First-principles data

formula	case	functional	remark	effective electron–electron correlation energy U (charge state 0) [eV]	effective electron–electron correlation energy U (charge state -1) [eV]	effective electron–electron correlation energy U (charge state -2) [eV]
amorphous Ga2O3	Pt on Ga's site, mean over sites	hybrid DFT (HSE06)	this method failed its lab check; a learned potential made the glass	0.37	1.76	-0.52